crystal, space group, theory, result
rhodium metal, R-3m, r2SCAN meta-GGA, elastic constant C11 490 GPa; elastic constant C12 175 GPa; elastic constant C13 178 GPa; elastic constant C33 496 GPa; elastic constant C44 94.3 GPa; elastic constant C14 1.7 GPa
LaAgMgTe₃, P2₁/m, r2SCAN+rVV10, elastic constant C44 22.7 GPa; elastic constant C55 19.6 GPa; elastic constant C66 30.0 GPa; elastic constant C15 -7.3 GPa; elastic constant C25 -2.1 GPa; elastic constant C35 -5.5 GPa
Mg₂Zn₃Si, R-3m, r2SCAN meta-GGA, elastic constant C11 114 GPa; elastic constant C12 52.5 GPa; elastic constant C13 60.2 GPa; elastic constant C33 84.9 GPa; elastic constant C44 19.8 GPa; elastic constant C14 4.9 GPa
PrCo₂B₂C, I4/mmm, r2SCAN meta-GGA, elastic constant C11 283 GPa; elastic constant C12 139 GPa; elastic constant C13 105 GPa; elastic constant C33 273 GPa; elastic constant C44 66.9 GPa; elastic constant C66 147 GPa